Measurements on Nb4Sn (8 K) yield a Sommerfeld coefficient of 29 mJ/(mol K²). By experiment, one obtains for LaSi2 (I41/amd, polycrystal, ThSi2 type) a Sommerfeld coefficient of 6 mJ/(mol K²). By experiment, one obtains for Nb3Al (solid-state reacted powder, not annealed) a Sommerfeld coefficient of 31.808 mJ/(mol K²). By experiment, one obtains for TiN a Sommerfeld coefficient of 2.5 mJ/(mol K²). Measurements on Ca yield a Sommerfeld coefficient of 2.73 mJ/(mol K²). Measurements on NbC0.908 (powder, pressed powder heated in He at 1700 C) yield a Sommerfeld coefficient of 2.52 mJ/(mol K²). By experiment, one obtains for Ru23Rh6Mo19Zr10 (I-43m, α-Mn type) a Sommerfeld coefficient of 217.5 mJ/(mol K²). Measurements on K3C60 yield a Sommerfeld coefficient of 34 mJ/(mol K²). Measurements on Ti0.94Mo0.05Al0.01 (as-quenched) yield a Sommerfeld coefficient of 5.07 mJ/(mol K²). Measurements on Ti yield a Sommerfeld coefficient of 3.55 mJ/(mol K²). By experiment, one obtains for Pd0.9775Ni0.0225 a Sommerfeld coefficient of 13.41 mJ/(mol K²). By experiment, one obtains for Ce2PdIn8 (P4/mmm, Ho2CoGa8 type, approximate, heavy-fermion state at low temperature) a Sommerfeld coefficient of 1496 mJ/(mol K²). By experiment, one obtains for V3Si (Pm-3n, A15, low-temperature, phonon-enhanced value) a Sommerfeld coefficient of 66.8 mJ/(mol K²). By experiment, one obtains for V (cubic) a Sommerfeld coefficient of 9.2 mJ/(mol K²). Measurements on V2GeC (MAX phase) yield a Sommerfeld coefficient of 19 mJ/(mol K²). Measurements on Sr (Fm-3m, fcc) yield a Sommerfeld coefficient of 3.6 mJ/(mol K²). By experiment, one obtains for La5Rh4 a Sommerfeld coefficient of 18.81 mJ/(mol K²). By experiment, one obtains for Mo0.6Re0.4 (bcc) a Sommerfeld coefficient of 4.4 mJ/(mol K²). Measurements on NpOs2 (ferromagnetic state, extrapolated to 0 K) yield a Sommerfeld coefficient of 204.9 mJ/(mol K²). By experiment, one obtains for Yb (β) a Sommerfeld coefficient of 8.36 mJ/(mol K²). By experiment, one obtains for HfRh3 (Cu3Au type, annealed 3 h at 1700 °C) a Sommerfeld coefficient of 10.16 mJ/(mol K²). Measurements on Au yield a Sommerfeld coefficient of 0.729 mJ/(mol K²). By experiment, one obtains for Pb a Sommerfeld coefficient of 3.13 mJ/(mol K²). By experiment, one obtains for W (bcc) a Sommerfeld coefficient of 0.9 mJ/(mol K²).